DFT results

| crystal | symmetry | case | theory | isomer shift against NpAl2 (Np) [mm/s] |
|---|---|---|---|---|
| trigonal Rb3Np(PO4)2 | #164 | 237Np Mössbauer parameters | r2SCAN meta-GGA | 34 |
| monoclinic K2Cu2NpS4 | #12 | 237Np Mössbauer parameters | r2SCAN meta-GGA | 1 |